DFT results

- monoclinic Ca2Co5Ge4 [C2/m, No. 12]: DFT (PBEsol) unit-cell volume (22 atoms) 345.8 Å³
- Mg5PdAl [P4/mmm]: r2SCAN+SOC volume of the conventional unit cell 142.5 Å³, number of formula units Z 1